Computed values

Q: What does PBEsol give for Co2HfSi2 (I4/mmm, no. 139)?
A: The unit cell volume is 129.7 Å³, the number of formula units Z is 2 and the volume per atom is 12.97 Å³.